DFT results

| compound | symmetry | system | functional | two-signed S(600 K) [μV K⁻¹] |
|---|---|---|---|---|
| PbTe | P63/mmc | temperature: 600, bands: hse06, doping: 20 | Boltzmann transport in two models of scattering (r2SCAN's bands fitted to HSE06's, with spin-orbit coupling) | -8 |